Calculated properties

PNF₂ in Cmc2₁, fluorine-on-nitrogen antisite defect (F_N); r2SCAN+rVV10 with HSE06 band edges (remark: further charges may be stable); transition level above valence band (+1/0) 1.64 eV; transition level below conduction band (+1/0) 6.02 eV
Ba2MnAs2 in Ibam; r2SCAN+rVV10; hole mass (along c) 0.78 m_e; hole mass (along a) 1.1 m_e; hole mass (along b) 1.5 m_e
KLuO2 in R-3m, at 600 K; DFT (r2SCAN); lattice thermal conductivity within one 100 nm grain (a) 4.8 W/(m K); lattice thermal conductivity within one 100 nm grain (b) 4.8 W/(m K); lattice thermal conductivity within one 100 nm grain (c) 1.6 W/(m K)
AlB₃PNAs₂ in Cm; PET-MAD-S 1.6 (machine-learned potential); transverse speed of sound in a polycrystal 4.519 km/s; elastic Debye temperature 640.1 K
SrCu₂O₃ in Cmmm; HSE06, on the structure from r2SCAN+U, of the electrons alone, at long wavelengths; birefringence 0.593; refractive index 2.146
NbVAsP in P2₁/m; DFT (r2SCAN); shear modulus 93 GPa; Young's modulus 224 GPa
LaZr₄S₈ in R3̄m; DFT (r2SCAN); energy of formation -2.0 eV/atom
Pd₃Se (001) in Cmcm; DFT (r2SCAN); work function 4.7 eV
LaSnBi in Cmcm, spin-orbit: if heavy; Ziman's formula (on r2SCAN's electron-phonon coupling, with PBEsol's spin-orbit correction); rise of the phonon-limited resistivity with temperature at 300 K in r2SCAN, with any correction for spin-orbit coupling 0.343 % per K
2H-MoS2 in P63/mmc, Na on Mo's site; r2SCAN+rVV10 with HSE06 band edges (remark: further charges may be stable); transition level above valence band (0/-1) 0.23 eV; transition level below conduction band (0/-1) 1.24 eV; transition level above valence band (-1/-2) 0.93 eV; transition level below conduction band (-1/-2) 0.55 eV; transition level above valence band (-2/-3) 1.40 eV; transition level below conduction band (-2/-3) 0.07 eV
InGaSb₂(100) [zincblende (110)] with a RbIO₃(112̄0) overlayer; r2SCAN+rVV10 with HSE06 band edges; valence offset (film less substrate) -3.55 eV; conduction offset (film less substrate) -0.07 eV
Ca₈As₅H in I4̄; r2SCAN+rVV10; energy above hull 60 meV/atom; cohesive energy 3.80 eV/atom; density 3.34 g/cm³